Simulation summary

compound & space group & method & result \\
\hline
Hf5In3 & No. 123 & DFT (r2SCAN) & states at the Fermi level per eV per atom of its element (Hf 5d) 0.95; states at the Fermi level per eV per atom of its element (In 5s) 0.033; states at the Fermi level per eV per atom of its element (In 5p) 0.34 \\
RhIn4 & No. 123 & DFT (r2SCAN) & states at the Fermi level per eV per atom of its element (Rh 4d) 0.57; states at the Fermi level per eV per atom of its element (In 5s) 0.076; states at the Fermi level per eV per atom of its element (In 5p) 0.44 \\
Ta2NiSi & No. 38 & DFT (r2SCAN) & states at the Fermi level per eV per atom of its element (Ta 5d) 0.85; states at the Fermi level per eV per atom of its element (Ni 3d) 0.65; states at the Fermi level per eV per atom of its element (Si 3p) 0.15 \\
V3W2Si3 & Ibam & DFT (r2SCAN) & states at the Fermi level per eV per atom of its element (V 3d) 1.10; states at the Fermi level per eV per atom of its element (W 5d) 0.65; states at the Fermi level per eV per atom of its element (Si 3p) 0.10 \\
BaMg3Pd2 & Cmcm & DFT (r2SCAN) & states at the Fermi level per eV per atom of its element (Ba 5d) 1.39; states at the Fermi level per eV per atom of its element (Pd 4d) 0.13 \\
ErFe6Ga6 & No. 71 & DFT (r2SCAN) & states at the Fermi level per eV per atom of its element (Er 5d) 0.36; states at the Fermi level per eV per atom of its element (Fe 3d) 0.48; states at the Fermi level per eV per atom of its element (Ga 4s) 0.024; states at the Fermi level per eV per atom of its element (Ga 4p) 0.26 \\
MnFe6Ge6 & Immm & DFT (r2SCAN) & states at the Fermi level per eV per atom of its element (Mn 3d) 0.28; states at the Fermi level per eV per atom of its element (Fe 3d) 0.52; states at the Fermi level per eV per atom of its element (Ge 4s) 0.065; states at the Fermi level per eV per atom of its element (Ge 4p) 0.18 \\
La6GeSb2Se3 & No. 12 & r²SCAN+rVV10 & states at the Fermi level per eV per atom of its element (Se 4p) 0.048 \\